Simulation summary

Crystal  Symmetry  Theory  Remark  Result
tetragonal Ga1 Sn1  I-4m2  r²SCAN  -  unit-cell volume (Z = 2) 92.31 Å³
Mg1 O1  -  GGA-PBEsol  -  unit-cell volume 74.61 Å³; number of formula units Z 4
rhombohedral As1 Ga5 P4  R3m  GGA-PBEsol  -  unit-cell volume (hexagonal axes) 617.4 Å³; number of formula units Z 3; volume per atom 20.58 Å³
monoclinic As2 Te3  C2/m  vdW-DF2  -  unit-cell volume 335.3 Å³; number of atoms in the cell 10; volume per atom 33.53 Å³
monoclinic SiH2F2·H2O  P2_1  r²SCAN+D4  -  unit-cell volume (16 atoms) 172.3 Å³; volume per atom 10.77 Å³
cubic Ga1 Ni1 S8 W4  F-43m  GGA-PBEsol  -  unit-cell volume (56 atoms) 947.3 Å³
trigonal S10 Sn3 Ti2  P-3m1  DFT-LDA  -  unit-cell volume 299.6 Å³; number of atoms in the cell 15
trigonal O4 Sn1 Zn3  P3m1  MACE-MPA-0 (machine-learned potential)  -  unit-cell volume (8 atoms) 110.6 Å³
tetragonal Ag2 In1 Mg1 Zr8  I4/mmm  GGA-PBEsol  doubtful: it relaxed to a cell whose proportions differ from the given one's by over 8%  unit-cell volume (Z = 2) 505.9 Å³
BeZnTeS  Cm  PET-OMAD-S (machine-learned potential)  -  unit-cell volume 325.6 Å³; number of formula units Z 4
LuAlO3  R-3c  PBE+D3(BJ)  -  unit-cell volume (hexagonal axes) 303.3 Å³; number of atoms in the cell 30; volume per atom 10.11 Å³
monoclinic Al1 O3 Sc1  C2/m  rigid-ion Morse (force field)  -  unit-cell volume (20 atoms) 208.4 Å³
Nb3ZrN4  C2/m  GGA-PBEsol  -  unit-cell volume 173.4 Å³; number of atoms in the cell 16; volume per atom 10.84 Å³
trigonal Mg1 O4 Zn3  P3m1  GGA-PBEsol  -  unit-cell volume 189.8 Å³; number of formula units Z 2; volume per atom 11.86 Å³
hexagonal B1 P1  P-6m2  rev-vdW-DF2  -  unit-cell volume 63.79 Å³; number of atoms in the cell 4
rhombohedral Al1 In1 Te3  R3m  rVV10  -  unit-cell volume (hexagonal axes) 451.8 Å³; number of formula units Z 3